Crystal & Space group & System & Theory & Remark & Electron effective mass [m₀] \\
\hline
ordered Sn$_{1.5}$SiGe$_{0.5}$N$_4$ & Cm, #8 & pressurized to 10 GPa & r²SCAN & - & 0.30 \\
ordered Mg$_{0.5}$Zn$_{0.5}$Se & R3m, #160 & - & mBJ & - & 0.22 \\
Cs$_2$GeSe$_4$ & C2/m, #12 & - & r2SCAN+rVV10 & - & 0.97 \\
Y2GeO4(CO3) & P-1 & - & r²SCAN & - & 0.68 \\
K$_2$VBr$_2$F$_4$ & Fmmm, #69 & - & r2SCAN+U & - & 36.00 \\
SrGeS3 & P21/c & - & HSE06 with spin-orbit coupling where it matters, over all directions & - & 0.81 \\
TlCa2PuCl8 & P2/m & - & r2SCAN+rVV10 & - & 31.00 \\
ordered Mg$_{0.25}$Zn$_{0.75}$S$_{0.5}$Te$_{0.5}$ & R3m, #160 & - & r²SCAN & - & 0.18 \\
NaSn$_2$Cl$_5$ & Pnnm, #58 & - & r2SCAN+rVV10 & - & 1.30 \\
SrHoInCl$_6$ & P$\bar{3}$1c, #163 & - & r2SCAN+rVV10 & - & 1.70 \\
CoMn2SiO4 & Cm & - & r2SCAN+U & - & 0.93 \\
CsSrBr$_3$ & Pnma, #62 & - & r2SCAN+rVV10 & - & 0.36 \\
Sb$_2$S$_2$Te & C2/m, #12 & - & TM & doubtful & 0.17 \\
Co(VO)$_2$(PO$_4$)$_2$·4H$_2$O & P$\bar{1}$, #2 & - & r2SCAN+U & - & 32.00 \\
CsRbNaBP$_2$ & C2/m, #12 & - & r2SCAN+rVV10 & - & 0.65 \\
Ba$_3$AgF$_7$ & Cmcm, #63 & - & r²SCAN & - & 0.64 \\
Na$_2$PtH$_4$ & I4/mmm, #139 & - & r²SCAN & - & 0.57 \\
ordered K$_{0.5}$Na$_{0.5}$InBr$_3$ & R3, #146 & - & r2SCAN+rVV10 & - & 0.76 \\
K$_2$Mo(BO$_3$)$_2$ & P$\bar{1}$, #2 & - & r2SCAN+U & - & 3.70 \\
C$_{14}$H$_{12}$CoN$_2$O$_{10}$ & P$\bar{1}$, #2 & - & r2SCAN+rVV10 & - & 1.60 \\
marinite Li$_2$Mn(SO$_4$)$_2$ & - & - & r2SCAN+U & - & 1.30 \\
Cs$_2$LiRuI$_6$ & P$\bar{3}$m1, #164 & - & r2SCAN+rVV10 & - & 7.50 \\
Dy$_2$ZnS$_4$ & Pnma, #62 & - & r²SCAN & - & 0.67 \\
BaCa6V4O17 & R-3m & - & r²SCAN & - & 38.00 \\
Ca$_6$Al$_3$Si$_8$N$_{18}$ & P1, #1 & - & r²SCAN & - & 6.80 \\
RbCO$_2$F & P2$_1$/m, #11 & - & r²SCAN & - & 0.64 \\
Ba3SnGe2O8 & P-3m1 & - & r²SCAN & - & 1.60 \\
SrTlO$_6$I & P312, #149 & - & r²SCAN & - & 0.44 \\
BaCaCdCl$_6$ & P$\bar{3}$1c, #163 & - & r2SCAN+rVV10 & - & 0.65 \\
Sn$_3$P$_4$ & P$\bar{4}$3m, #215 & - & GGA-PBEsol & - & 0.28 \\
YAlGeO$_5$ & Pbam, #55 & shear strain of +2.25% between the [100] and [001] directions & GGA-PBEsol & - & 0.45 \\
HgPb2I2Cl2 & Cm & - & GGA-PBEsol & - & 0.24 \\